| formula | symmetry | method | remark | result |
|---|---|---|---|---|
| HfTa2Si2C5 | R3m | GGA-PBEsol | - | unit-cell volume (hexagonal axes, Z = 3) 385.4 Å³ |
| CuV4S8 | F-43m | r²SCAN | - | unit cell volume 906.4 Å³; number of formula units Z 4 |
| La<sub>4</sub>Zn<sub>2</sub>Mg | R-3m | SG4 | - | unit cell volume (hexagonal axes) 590.5 Å³; number of atoms in the cell 21 |
| Sr<sub>3</sub>Ru<sub>2</sub>Se<sub>7</sub> | I4/mmm | MACE-MPA-0 (machine-learned potential) | doubtful: it relaxed to a cell whose proportions differ from the given one's by over 8% | unit cell volume (24 atoms) 589.6 Å³; volume per atom 24.57 Å³ |
| Ga<sub>2</sub>Al<sub>3</sub>P<sub>2</sub>As<sub>3</sub> | Imm2 | PET-OMAD-S+D3(BJ) (machine-learned potential) | - | unit cell volume 423.4 Å³; number of formula units Z 2 |
| In<sub>31</sub>TiO<sub>32</sub> | I4mm | r²SCAN | - | unit cell volume 2340 Å³; number of atoms in the cell 128 |
| Hf2Ti4In3 | C2/m | r2SCAN+D3(BJ) | - | unit-cell volume (Z = 2) 347.2 Å³ |
| NiAl<sub>3</sub> | Pmmm | PET-OMat-S (machine-learned potential) | - | unit cell volume 56.31 Å³; number of formula units Z 1; volume per atom 14.08 Å³ |
| Cu2ZnGeS2Se2 | C2 | HSE | - | unit-cell volume (Z = 2) 326.2 Å³; volume per atom 20.39 Å³ |
| Mn<sub>2</sub>Co<sub>4</sub>Si | R-3m | r²SCAN | - | unit cell volume (hexagonal axes, Z = 3) 241.5 Å³; volume per atom 11.50 Å³ |
| HfZr3SeTe7 | Pm | rVV10 | - | volume of the conventional unit cell (12 atoms) 369.3 Å³ |
| AlRu2MoN4 | P3m1 | r²SCAN | - | cell volume V 82.91 Å³; number of formula units Z 1 |